formula, symmetry, case, theory, Sommerfeld constant [mJ/(mol K²)], expt.
Ru8Ge, I4/mmm, -, PBEsol+DMFT, 23.796, -
Sr2Ru4Si3Ge, Amm2, at 2.5 GPa, PBEsol+DMFT, 8.88, -
Mg4RhAg, P4/mmm, at 4.5 GPa, PBEsol+DMFT, 3.996, -
LaPd2Si, R-3m, -, PBEsol+DMFT, 4.924, -
HfNb, Fd-3m, -, PBEsol+DMFT, 9.014, -
CoAl6, R-3m, -, PBEsol+DMFT, 13.573, -
MoAu4, R-3m, -, PBEsol+DMFT, 7.585, -
TiNbMn2, P4/mmm, -, PBEsol+DMFT, 11.424, -
ZrTiN2, P-6m2, -, PBEsol+DMFT, 3.132, -
Ag2RhAu, Cmmm, -, PBEsol+DMFT, 15.408, -
Ti3SiC, Pm-3m, -, PBEsol+DMFT, 12.385, -
D1a MoNi4, -, -, PBEsol+DMFT, 18.925, -
PtVMoTe6, Cm, -, PBEsol+DMFT, 9.279, -
TaMoSi2C4, P3m1, -, PBEsol+DMFT, 7.800, -
LuPd2Ga2, I4/mmm, -, PBEsol+DMFT, 7.075, -
Zr6RuSi2, P-62m, -, PBEsol+DMFT, 24.705, -
NbPt2, Immm, +4.5% shear strain between [100] and [001], PBEsol+DMFT, 4.074, -
ordered RuAl2.25In0.75, P2/m, -, PBEsol+DMFT, 0.720, -
CrV2MoN4, P-3m1, P-3m1 order with 9% unlike pairs, PBEsol+DMFT, 9.216, -
ordered Ta0.25Nb0.75O2, Immm, "(001)-oriented surface, 7.0 Å film", PBEsol+DMFT, 7.428, -
FeB4, P6_3/mmc, "(10-10)-oriented surface, 9.9 Å film", PBEsol+DMFT, 15.815, -
CrMoB4, P6/mmm, -, PBEsol+DMFT, 26.424, -
YMn3Ga9, C2/m, -, PBEsol+DMFT, 61.79, -
Ti3Mo2, I4/mmm, -, PBEsol+DMFT, 23.905, "Ti0.6Mo0.4 (alloy, Im-3m): Sommerfeld coefficient = 6.1 mJ/(mol K²) (quenched, nominal composition, low-temperature specific heat)"
ZrNiGe, P6_3mc, -, PBEsol+DMFT, 2.247, -
V2CO, P6_3/mmc, -, PBEsol+DMFT, 6.088, -
Gd2CoAl4Ge2, I4/mmm, -, PBEsol+DMFT, 5.130, -
ordered Mo0.25W0.75, Immm, on the lattice of TaW3, PBEsol+DMFT, 1.163, -
Fe2S3N, Cc, -, PBEsol+DMFT, 16.740, -
L12 Pt3Ni, Pm-3m, -, PBEsol+DMFT, 25.932, -
Ta4Co3IrGe4, R3m, -, PBEsol+DMFT, 5.34, -
NbRh, Pmma, -, PBEsol+DMFT, 5.438, -